Simulation summary

r²SCAN predicts that BaReN3 (C2/c) has an energy above the ground-state hull of 20 meV per atom, a cohesive energy per atom of 5.47 eV atom⁻¹, a ρ of 6.44 g/cc and a SOC-corrected formation energy of -0.662 eV atom⁻¹.